Computed values

compound & symmetry & method & remark & result \\
\hline
Ni$_{2}$SiSe$_{4}$ & Fd-3m & DFT (PBEsol) & - & unit-cell volume 1032 Å³; number of formula units Z 8 \\
ScBaTlBr$_{6}$ & P-1 & r2SCAN+rVV10 & - & cell volume V 577.8 Å³; number of atoms in the cell 18 \\
SnGa$_{8}$ & I4/mmm & DFT-LDA & - & volume of the conventional unit cell (Z = 2) 332.8 Å³ \\
Al2AsBi & I-42d & DFT-LDA & - & unit-cell volume (Z = 4) 419.0 Å³ \\
Cu$_{2}$GeS$_{3}$ (copper germanium sulphide) & Imm2 & DFT-LDA & - & volume of the unit cell 209.7 Å³; number of formula units Z 2 \\
SnZnAg$_{2}$S$_{2}$Te$_{2}$ & P1 & MACE-MPA-0 (machine-learned potential) & - & unit-cell volume (Z = 2) 453.2 Å³ \\
VHfTi$_{8}$Ge$_{6}$ & I-42m & PET-OMat-S (machine-learned potential) & - & unit cell volume (32 atoms) 517.7 Å³; volume per atom 16.18 Å³ \\
FeTaO$_{4}$ (iron orthotantalate) & I4$_{1}$/a & r2SCAN meta-GGA & - & volume of the unit cell 243.8 Å³; number of atoms in the cell 24 \\
AuSb2 & Fm-3m & optB88-vdW & - & unit-cell volume 327.5 Å³; number of atoms in the cell 12 \\
MnTiSb & P4/nmm & SevenNet-l3i5 (machine-learned potential) & - & volume of the conventional unit cell 109.2 Å³; number of formula units Z 2; volume per atom 18.20 Å³ \\
Al$_{6}$Cu$_{2}$NiCa$_{3}$ & R-3m & r2SCAN meta-GGA & - & volume of the unit cell (hexagonal axes) 652.7 Å³; number of atoms in the cell 36; volume per atom 18.13 Å³ \\
KCl (muriate of potash) & - & r2SCAN0 & - & unit cell volume 249.0 Å³; number of formula units Z 4 \\
BeCdMg$_{4}$S$_{6}$ & P2/m & r2SCAN meta-GGA & - & unit-cell volume (Z = 1) 210.8 Å³; volume per atom 17.56 Å³ \\
Co$_{3}$Fe & I4/mmm & r2SCAN meta-GGA & - & unit cell volume 88.40 Å³; number of atoms in the cell 8 \\
CuBa$_{2}$TeO$_{6}$ & C2/m & BEEF-vdW & it relaxed far from the starting structure & conventional cell volume (Z = 4) 613.2 Å³ \\
Ba$_{4}$N$_{2}$I & P2/m & r2SCAN+rVV10 & - & volume of the conventional unit cell (Z = 1) 238.5 Å³; volume per atom 34.07 Å³ \\